Calculated properties

| Crystal | Space group | Functional | Volume of the unit cell (Z = 4) [Å³] |
|---|---|---|---|
| Li$_{2}$CoSi$_{4}$O$_{10}$ | P2$_{1}$2$_{1}$2$_{1}$ | r²SCAN+U | 919.4 |